At the DFT (PBEsol) level, hexagonal MgCuP (No. 186) shows a volume of the conventional unit cell (6 atoms) of 87.94 Å³.